When electron transport in LaCuMg2S4 in Cmcm is calculated with r²SCAN + spin-orbit coupling, the Seebeck coefficient at 900 K (doping 1e+18 per cm³) is -559 μV/K, the Seebeck coefficient at 900 K (doping 1e+19 per cm³) is -362 μV/K, the Seebeck coefficient at 900 K (doping 1e+20 per cm³) is -178 μV/K and the Seebeck coefficient at 900 K (doping 1e+21 per cm³) is -57 μV/K.
We ran HSE06 on the (Si_B–C_As) defect complex in cubic boron monoarsenide (remark: shallow levels aren't counted) and found that its only stable charge is 0 e.
We ran r²SCAN+rVV10 on Cs2SnIBrCl2 in I4mm and found that its nearest neighbours (Sn–Cl) is 2.77 Å, its nearest neighbours (Sn–Br) is 2.90 Å, its nearest neighbours (Sn–I) is 3.21 Å, its nearest neighbours (Cs–Cl) is 3.62 Å and its nearest neighbours (Cs–Br) is 3.71 Å.
We ran PET-MAD-S 1.6 (machine-learned potential) on CaZnSi in C2/m and found that its volume is 19.7 Å³ per atom.
When KDyS2(0001) [R-3m] grown on SrMg2N2(0001) [P-3m1] is calculated with r²SCAN+rVV10, the work of separation is 0.18 J/m², the shortest distance across is 3.02 Å and the interface dipole is -0.76 eV.
When gallium trifluoride in Cmcm is calculated with r2SCAN, the elastic constant (C44) is 29.5 GPa, the elastic constant (C55) is 28.7 GPa and the elastic constant (C66) is 58.9 GPa.
When HgZnSe2 in P-4m2 is calculated with r²SCAN+rVV10, the formation energy is -0.51 eV per atom.
When LaAlO3(11-20) [R-3c] grown on Gd2Sn2O7(110) [Fd-3m] is calculated with r²SCAN+rVV10, the work of separation is 1.06 J/m², the shortest distance across is 1.92 Å and the interface dipole is 1.55 eV.
We ran r2SCAN on La2Ti2O5Se2 in C2/m and found that its bulk over shear modulus is 2.08, its longitudinal sound speed is 4.90 km/s, its transverse sound speed is 2.65 km/s, its mean sound speed is 2.96 km/s, its Debye temperature is 341 K and its minimum lattice thermal conductivity is 0.85 W/(m K).
We ran r2SCAN on bismuth orthoniobate in Pnna and found that its electrons per atom (filled shells, Bi 6s) is 1.7, its band centre from the valence band top (filled shells, Bi 6s) is -7.82 eV, its electrons per atom (filled shells, Bi 6p) is 1.3, its band centre from the valence band top (filled shells, Bi 6p) is -3.37 eV, its electrons per atom (filled shells, Nb 4d) is 2.5 and its band centre from the valence band top (filled shells, Nb 4d) is -3.50 eV.
We ran r2SCAN on LiScPo2 in P-3m1 and found that its r2SCAN gap without the coupling is 0.60 eV.
When PdAuNiSn in P3m1 is calculated with PBEsol, the phonon-limited resistivity at 300 K is 16.0 μΩ cm.